Calculated properties

| compound | symmetry | method | surface energy of the most stable facet and termination [J m⁻²] |
|---|---|---|---|
| BaPtSi | I4₁md | r²SCAN | 0.57 |